{"formula": "Hg₆SSe₅", "sg": "Cm", "xc": "PET-OMAD-S+D3(BJ) (machine-learned potential)", "unit-cell volume (Z = 2) [Å³]": 655.0}